{"formula": "amorphous La66Hf29Al5 oxide", "xc": "r2SCAN with HSE06's shift", "remark": "a learned potential made the glass", "computed optical band gap E_g from the Tauc plot [eV]": 5.219, "RI at 633 nm": 2.047}
{"formula": "orthorhombic Mn5Si", "sg": "No. 65", "case": "at p = 2 GPa", "xc": "DFT (PBEsol)", "remark": "without LO-TO splitting", "ω_max(Γ) [cm⁻¹]": 395}
{"formula": "Rh4GaAs", "sg": "Pmc21", "xc": "DFT (r2SCAN)", "PDOS(E_F) of rhodium 4d orbitals per eV per atom of Rh": 1.09, "PDOS(E_F) of gallium 4s orbitals per eV per atom of Ga": 0.045, "PDOS(E_F) of gallium 4p orbitals per eV per atom of Ga": 0.12, "PDOS(E_F) of arsenic 4s orbitals per eV per atom of As": 0.032, "PDOS(E_F) of arsenic 4p orbitals per eV per atom of As": 0.14}
{"formula": "rhombohedral Li3AuCl4", "sg": "No. 160", "xc": "DFT (r2SCAN)", "average electron effective mass [mₑ]": 0.73}
{"formula": "cubic Ni6PdO8", "sg": "No. 225", "xc": "r2SCAN+U", "ΔE to next VB (same spin) [eV]": 0.00}
{"formula": "hexagonal CuZn15", "sg": "No. 187", "xc": "DFT (r2SCAN)", "average Bader charge of Cu [e]": -0.18, "average Bader charge of Zn [e]": 0.01}
{"formula": "hanawaltite (Hg7O3Cl2)", "case": "-1% isotropic strain within the (001) plane", "xc": "DFT (LDA)", "remark": "doubtful: it relaxed to a cell whose proportions differ from the given one's by over 8%", "computed band-gap energy [eV]": 0.74}
{"formula": "tetragonal Ba3ZnON2", "sg": "No. 123", "case": "Li_Zn, growth conditions most conducive to defect formation", "xc": "r2SCAN with HSE06 band edges", "formation energy for E_F in the middle of the band gap [eV]": 1.44}
{"formula": "CaLa3Rh2", "sg": "C2/m", "xc": "DFT (r2SCAN)", "free-carrier plasma frequency [eV]": 2.26, "square root of the mean-square Fermi velocity [×10⁵ m/s]": 2.82, "product of resistivity and mean free path [×10⁻¹⁶ Ω m²]": 29.3, "minimum plasma energy ħω_p [eV]": 1.99, "maximum plasma energy ħω_p [eV]": 2.42, "product of bulk resistivity and mean free path (ρ_0λ) along the optimal axis [×10⁻¹⁶ Ω m²]": 26.8}
{"formula": "monoclinic CaAu(SeO3)2", "sg": "No. 15", "xc": "DFT (r2SCAN)", "volume [Å³/atom]": 15.3}
{"formula": "a-GeTe (atomic ratio Ge:Te = 19:81)", "xc": "r2SCAN+rVV10", "remark": "a learned potential made the glass", "mass density ρ_m [g/cc]": 5.50}
{"formula": "orthorhombic Ba4PdZn3", "sg": "No. 25", "xc": "DFT (r2SCAN)", "Drude plasma energy [eV]": 2.6, "v_F,rms [×10⁶ m/s]": 0.32, "sum of the spin-up and spin-down DOS at the Fermi energy [per eV per atom]": 0.88, "λ_ep": 0.72, "λ_tr": 0.74, "phonon energy at 50% of the integrated transport EPC strength λ_tr [meV]": 5.8}
{"formula": "KTl2TaO4", "sg": "Cm", "case": "-0.5% biaxial strain in the (001) plane", "xc": "DFT (r2SCAN)", "energy relative to the unstrained structure [meV per atom]": 0.183, "half-trace of the in-plane stress tensor (compression negative) [GPa]": -0.278}
{"formula": "a-AsSeS (atomic ratio As:Se:S = 37:24:39)", "xc": "r2SCAN+rVV10", "remark": "a learned potential made the glass; this method failed its lab check; its conductivities tend to be low", "Allen–Feldman thermal conductivity κ_AF at T = 600 K [W/(m K)]": 0.160}
{"formula": "hexagonal NiPd5", "sg": "No. 189", "xc": "r2SCAN + SOC", "spin magnetization μ₀M [T]": 0.35}
{"formula": "GdCmCd4", "sg": "P6/mmm", "xc": "DFT (r2SCAN)", "bulk modulus B [GPa]": 56}